{"formula": "triclinic Fr3CsH4O4", "sg": "P1", "xc": "HSE06", "unit-cell volume [Å³]": 246.9, "number of formula units Z": 1}
{"formula": "trigonal SrFeTeO6", "sg": "P-31c", "xc": "r2SCAN+U", "unit cell volume (Z = 2) [Å³]": 247.7}